Formula & Space group & Functional & Result \\
\hline
LiTlO$_{2}$ & I4$_{1}$/amd, tetragonal & r2SCAN meta-GGA & electric field gradient V$_{zz}$ at O -8.05 ×10²¹ V/m²; η of the EFG at O 0.43; modulus of the oxygen nuclear quadrupole coupling e²Qq/h 4.99 MHz; highest NQR transition frequency for O 1.45 MHz \\
Ca2YSnN & P4/mmm & r2SCAN meta-GGA & electric field gradient V$_{zz}$ at Sn -6.04 ×10²¹ V/m²; η of the EFG at Sn 0.00; electric field gradient V$_{zz}$ at N -0.59 ×10²¹ V/m²; η of the EFG at N 0.00; modulus of the nitrogen nuclear quadrupole coupling e²Qq/h 0.294 MHz; highest NQR transition frequency for N 0.220 MHz \\
Ca$_{2}$MnCu$_{3}$Ge$_{4}$ & P$\bar{4}$m2, tetragonal & r2SCAN meta-GGA & electric field gradient V$_{zz}$ at Ca 1.00 ×10²¹ V/m²; η of the EFG at Ca 0.39; modulus of the calcium nuclear quadrupole coupling e²Qq/h 0.991 MHz; highest NQR transition frequency for Ca 0.209 MHz; electric field gradient V$_{zz}$ at Mn 0.01 ×10²¹ V/m² \\
BaNbS$_{3}$ & Pm$\bar{3}$m, cubic & r2SCAN meta-GGA & electric field gradient V$_{zz}$ at Ba 0.00 ×10²¹ V/m²; electric field gradient V$_{zz}$ at Nb 0.00 ×10²¹ V/m²; electric field gradient V$_{zz}$ at S 2.43 ×10²¹ V/m²; η of the EFG at S 0.00; modulus of the sulfur nuclear quadrupole coupling e²Qq/h 4.08 MHz; highest NQR transition frequency for S 2.04 MHz \\
D019 MoIr$_{3}$ & - & r2SCAN meta-GGA & electric field gradient V$_{zz}$ at Mo -2.06 ×10²¹ V/m²; η of the EFG at Mo 0.00; modulus of the molybdenum nuclear quadrupole coupling e²Qq/h 1.10 MHz; highest NQR transition frequency for Mo 0.329 MHz \\
Mn$_{4}$NbW & F$\bar{4}$3m, #216 & r2SCAN meta-GGA & electric field gradient V$_{zz}$ at Mn 1.20 ×10²¹ V/m²; η of the EFG at Mn 0.38; modulus of the manganese nuclear quadrupole coupling e²Qq/h 9.56 MHz; highest NQR transition frequency for Mn 2.79 MHz \\
TlZnRuF$_{6}$ & Imma, orthorhombic & r2SCAN meta-GGA & electric field gradient V$_{zz}$ at Tl -3.16 ×10²¹ V/m²; η of the EFG at Tl 0.49; electric field gradient V$_{zz}$ at Zn -3.91 ×10²¹ V/m²; η of the EFG at Zn 0.37; modulus of the zinc nuclear quadrupole coupling e²Qq/h 11.5 MHz; highest NQR transition frequency for Zn 3.37 MHz \\
Tl$_{3}$Cu$_{2}$PdF$_{9}$ & C2, monoclinic & r²SCAN+U & electric field gradient V$_{zz}$ at Cu -22.6 ×10²¹ V/m²; η of the EFG at Cu 0.47; modulus of the copper nuclear quadrupole coupling e²Qq/h 120 MHz; highest NQR transition frequency for Cu 62.4 MHz \\
Y$_{6}$C$_{2}$TeS$_{3}$ & C2/m, monoclinic & r2SCAN meta-GGA & electric field gradient V$_{zz}$ at C -0.45 ×10²¹ V/m²; η of the EFG at C 0.57; electric field gradient V$_{zz}$ at Te 6.32 ×10²¹ V/m²; η of the EFG at Te 0.16 \\
SrSn(PO$_{4}$)$_{2}$ & P$\bar{3}$, trigonal & r2SCAN meta-GGA & electric field gradient V$_{zz}$ at P -3.18 ×10²¹ V/m²; η of the EFG at P 0.00 \\
cementite-type Co$_{3}$C & - & r2SCAN meta-GGA & electric field gradient V$_{zz}$ at C 0.91 ×10²¹ V/m²; η of the EFG at C 0.78 \\
CdSiN$_{2}$ & I$\bar{4}$2d, tetragonal & r2SCAN meta-GGA & electric field gradient V$_{zz}$ at Cd 12.4 ×10²¹ V/m²; η of the EFG at Cd 0.00; electric field gradient V$_{zz}$ at Si -0.51 ×10²¹ V/m²; η of the EFG at Si 0.00; electric field gradient V$_{zz}$ at N -1.31 ×10²¹ V/m²; η of the EFG at N 0.42 \\
CsNaAl$_{2}$I$_{8}$ & P$\bar{3}$, trigonal & r²SCAN+rVV10 & electric field gradient V$_{zz}$ at Cs 0.41 ×10²¹ V/m²; η of the EFG at Cs 0.00; modulus of the cesium nuclear quadrupole coupling e²Qq/h 0.034 MHz; highest NQR transition frequency for Cs 0.007 MHz; electric field gradient V$_{zz}$ at Na -0.071 ×10²¹ V/m²; η of the EFG at Na 0.00 \\
Ho$_{2}$RhSi$_{3}$ & P6$_{3}$/mmc, hexagonal & r2SCAN meta-GGA & electric field gradient V$_{zz}$ at Rh 10.2 ×10²¹ V/m²; η of the EFG at Rh 0.00; electric field gradient V$_{zz}$ at Si -1.95 ×10²¹ V/m²; η of the EFG at Si 0.37 \\
Ba4TiNb3O12 & Im-3m & r²SCAN+U & electric field gradient V$_{zz}$ at Ba -2.21 ×10²¹ V/m²; η of the EFG at Ba 0.00; modulus of the barium nuclear quadrupole coupling e²Qq/h 12.6 MHz; highest NQR transition frequency for Ba 6.30 MHz; electric field gradient V$_{zz}$ at Ti 0.00 ×10²¹ V/m²; electric field gradient V$_{zz}$ at Nb -0.31 ×10²¹ V/m² \\
ZrAuZnGa & Pmmm & r2SCAN meta-GGA & electric field gradient V$_{zz}$ at Zr -1.33 ×10²¹ V/m²; η of the EFG at Zr 0.81; modulus of the zirconium nuclear quadrupole coupling e²Qq/h 5.65 MHz; highest NQR transition frequency for Zr 1.54 MHz; electric field gradient V$_{zz}$ at Zn 3.40 ×10²¹ V/m²; η of the EFG at Zn 0.15 \\
CaRh2GaGe & I4mm & r2SCAN meta-GGA & electric field gradient V$_{zz}$ at Ga 2.40 ×10²¹ V/m²; η of the EFG at Ga 0.00; modulus of the gallium nuclear quadrupole coupling e²Qq/h 9.94 MHz; highest NQR transition frequency for Ga 4.97 MHz; electric field gradient V$_{zz}$ at Ge 3.66 ×10²¹ V/m²; η of the EFG at Ge 0.00 \\
Ca$_{2}$Co$_{5}$Si$_{4}$ & Fmmm, orthorhombic & r2SCAN meta-GGA & electric field gradient V$_{zz}$ at Ca 1.89 ×10²¹ V/m²; η of the EFG at Ca 0.62; modulus of the calcium nuclear quadrupole coupling e²Qq/h 1.86 MHz; highest NQR transition frequency for Ca 0.383 MHz; electric field gradient V$_{zz}$ at Si -4.09 ×10²¹ V/m²; η of the EFG at Si 0.99 \\
C$_{13}$H$_{16}$ClNOS & P$\bar{1}$, triclinic & r²SCAN+rVV10 & electric field gradient V$_{zz}$ at O -15.9 ×10²¹ V/m²; η of the EFG at O 0.98; modulus of the oxygen nuclear quadrupole coupling e²Qq/h 9.87 MHz; highest NQR transition frequency for O 2.62 MHz; electric field gradient V$_{zz}$ at N -3.46 ×10²¹ V/m²; η of the EFG at N 0.02 \\
Ca6PtAs2 & P-62m & r²SCAN+rVV10 & electric field gradient V$_{zz}$ at As 2.27 ×10²¹ V/m²; η of the EFG at As 0.00; modulus of the arsenic nuclear quadrupole coupling e²Qq/h 17.1 MHz; highest NQR transition frequency for As 8.55 MHz \\
Zn2Ga10Sn & Fmmm & r2SCAN meta-GGA & electric field gradient V$_{zz}$ at Zn -4.35 ×10²¹ V/m²; η of the EFG at Zn 0.14; modulus of the zinc nuclear quadrupole coupling e²Qq/h 12.8 MHz; highest NQR transition frequency for Zn 3.83 MHz \\
Rb2KPaF8 & I-4m2 & r2SCAN meta-GGA & electric field gradient V$_{zz}$ at F 5.02 ×10²¹ V/m²; η of the EFG at F 0.03 \\
AgNiF$_{6}$ & R$\bar{3}$, rhombohedral & r²SCAN+U & electric field gradient V$_{zz}$ at Ag -1.09 ×10²¹ V/m²; η of the EFG at Ag 0.00; electric field gradient V$_{zz}$ at Ni -0.79 ×10²¹ V/m²; η of the EFG at Ni 0.00; modulus of the nickel nuclear quadrupole coupling e²Qq/h 3.09 MHz; highest NQR transition frequency for Ni 1.54 MHz \\
BiMnO$_{3}$ & Cc, monoclinic & r²SCAN+U & electric field gradient V$_{zz}$ at Bi -27.6 ×10²¹ V/m²; η of the EFG at Bi 0.06; modulus of the bismuth nuclear quadrupole coupling e²Qq/h 282 MHz; highest NQR transition frequency for Bi 47.0 MHz; electric field gradient V$_{zz}$ at Mn 1.40 ×10²¹ V/m²; η of the EFG at Mn 0.67 \\
FeCoAl2 & P4/mmm & r2SCAN meta-GGA & electric field gradient V$_{zz}$ at Al 0.44 ×10²¹ V/m²; η of the EFG at Al 0.84; modulus of the aluminum nuclear quadrupole coupling e²Qq/h 1.57 MHz; highest NQR transition frequency for Al 0.428 MHz \\
RbLiY$_{2}$O$_{4}$ & Cmcm, orthorhombic & r2SCAN meta-GGA & electric field gradient V$_{zz}$ at Rb 4.36 ×10²¹ V/m²; η of the EFG at Rb 0.79; modulus of the rubidium nuclear quadrupole coupling e²Qq/h 14.1 MHz; highest NQR transition frequency for Rb 7.74 MHz; electric field gradient V$_{zz}$ at Li 0.142 ×10²¹ V/m²; η of the EFG at Li 0.43 \\
Tl2ReBr4Cl2 & C2/m & r²SCAN+rVV10 & electric field gradient V$_{zz}$ at Tl 2.55 ×10²¹ V/m²; η of the EFG at Tl 0.84; electric field gradient V$_{zz}$ at Re -10.3 ×10²¹ V/m²; η of the EFG at Re 0.06; modulus of the rhenium nuclear quadrupole coupling e²Qq/h 485 MHz; highest NQR transition frequency for Re 145 MHz \\
USi$_{3}$ & Pm$\bar{3}$m, cubic & r2SCAN meta-GGA & electric field gradient V$_{zz}$ at Si 6.04 ×10²¹ V/m²; η of the EFG at Si 0.02 \\
ScHf$_{3}$Zr$_{4}$N$_{8}$ & R$\bar{3}$m, rhombohedral & r2SCAN meta-GGA & electric field gradient V$_{zz}$ at Sc 0.26 ×10²¹ V/m²; η of the EFG at Sc 0.00; modulus of the scandium nuclear quadrupole coupling e²Qq/h 1.39 MHz; highest NQR transition frequency for Sc 0.298 MHz; electric field gradient V$_{zz}$ at Hf 2.09 ×10²¹ V/m²; η of the EFG at Hf 0.46 \\
Ca$_{4}$Ni$_{3}$In$_{16}$ & P4/mmm, tetragonal & r2SCAN meta-GGA & electric field gradient V$_{zz}$ at Ca -0.82 ×10²¹ V/m²; η of the EFG at Ca 0.38; modulus of the calcium nuclear quadrupole coupling e²Qq/h 0.809 MHz; highest NQR transition frequency for Ca 0.171 MHz \\
Sc$_{3}$CoC$_{4}$ & Immm, orthorhombic & r2SCAN meta-GGA & electric field gradient V$_{zz}$ at Co 1.48 ×10²¹ V/m²; η of the EFG at Co 0.28; modulus of the cobalt nuclear quadrupole coupling e²Qq/h 15.0 MHz; highest NQR transition frequency for Co 3.20 MHz; electric field gradient V$_{zz}$ at C 1.55 ×10²¹ V/m²; η of the EFG at C 0.76 \\
C$_{10}$H$_{21}$NO$_{7}$ & P2$_{1}$, monoclinic & r²SCAN+rVV10 & electric field gradient V$_{zz}$ at N -6.95 ×10²¹ V/m²; η of the EFG at N 0.21; modulus of the nitrogen nuclear quadrupole coupling e²Qq/h 3.43 MHz; highest NQR transition frequency for N 2.75 MHz \\